| crystal | space group | system | theory | remark | result |
|---|---|---|---|---|---|
| Sb₂Se₃ | R-3c | (0001)-oriented surface, Sb-terminated, with 3 Se beneath | r2SCAN+rVV10 | - | surface energy 0.24 J/m² |
| RhPt2Sn4 | C2/m | - | r2SCAN | metallic, and in good metals electrons carry most of the heat | bulk over shear modulus 2.64; longitudinal sound speed 3.70 km/s; transverse sound speed 1.86 km/s; mean sound speed 2.08 km/s; Debye temperature 224 K; minimum lattice thermal conductivity 0.54 W/(m K) |
| hexagonal molybdenum disulfide (0001) covered by cubic indium antimonide (111)A | - | - | r2SCAN+rVV10 | - | work of separation 0.333 J/m²; shortest distance across 3.20 Å |
| Sr₁₀Cu₅W₂Mo₃O₃₀ | P-1 | - | r2SCAN | - | energy of formation -2.44 eV per atom |
| FrCaAsO₄ | P2₁/m | - | r2SCAN shifted to the HSE06 gap | - | onset of direct absorption at 1 per μm 5.92 eV; calculated onset above band gap 0.47 eV; onset of direct absorption at 10 per μm 6.72 eV; direct absorption at 589 nm 0.00 per μm; efficiency of an ideal solar cell 0.5 μm thick by direct absorption 0.0 % |
| DyAuAl intermetallic | Pnma | (001)-oriented surface, Dy-terminated, with Au beneath | r2SCAN | - | tensile surface stress averaged over directions 2.3 N/m |
| Ti₃C₂Ta | P6₃/mmc | - | PBEsol | - | density of states within about 0.4 eV of the Fermi level 0.593 states/eV per atom |
| Ca₂AgAs (calcium silver arsenide) | Fm-3m | - | r2SCAN | - | energy of formation -0.81 eV per atom |
| HfTi₂ZnN (hafnium titanium zinc nitride) | P4/mmm | - | r2SCAN | - | density 7.99 g/cm³ |
| BaH(OH) | P4/nmm | - | r2SCAN | - | energy above hull 0.0 meV/atom; cohesive energy 3.85 eV/atom; density 4.60 g/cm³ |
| Ba₃In₄Sn₇ intermetallic | C2/m | - | r2SCAN | - | energy of formation -0.41 eV per atom |
| crystalline Cr₃Mo/zirconia | - | - | r2SCAN with HSE06 band edges | a learned potential made the glass; doubtful | hole barrier 3.907 eV |
| W₇Ge₂ (tungsten germanide) | I4/mmm | - | r2SCAN | - | volume 15.6 Å³ per atom |
| NaTlSr₂Br₆ (sodium thallium strontium bromide) | R3 | - | r2SCAN+rVV10 | - | hole mass (in the ab plane) 5.0 m_e; hole mass (along c) 6.2 m_e |
| SrAl4SnO2(BO3)4 | P-1 | - | r2SCAN | - | density 3.28 g/cm³; energy above competing phases 109 meV/atom; cohesive energy 6.30 eV/atom |
| AuZn3 | P63/mmc | on the lattice of PdZn3 | HSE12s | - | density of states within about 0.2 eV of the Fermi level 0.203 states/eV per atom |